DFT results

NbRh2Al3 in P4/mmm, +2% biaxial strain in the (001) plane by HSE06 => min. optical phonon freq. at Γ (imag. as negative) 111.2 cm⁻¹
Ca₂Mg₅Y in I4/mmm by PET-OMAD-S (machine-learned potential) (remark: without LO-TO splitting) => maximum zone-center phonon frequency (no LO-TO splitting) 219 cm⁻¹
Zn₂Cr₂O₇ in C2/c by r2SCAN+U => partial DOS of Zn 3d states at EF per eV and Zn atom 0.005, partial DOS of Cr 3d states at EF per eV and Cr atom 0.11, partial DOS of O 2p states at EF per eV and O atom 0.029
Ca₂ScPd₉ in P4/mmm by r2SCAN => unscreened free-electron (Drude) plasma energy 4.13 eV, unscreened plasma energy (minimum over polarisation directions) 4.07 eV, first (lowest) plasmon energy 8.95 eV, percentage of solar radiation absorbed by an opaque slab 46 %, visible transmittance T_vis at a film thickness of 10 nm 23 %, width of the energy range where the principal components of Re ε differ in sign 0.00 eV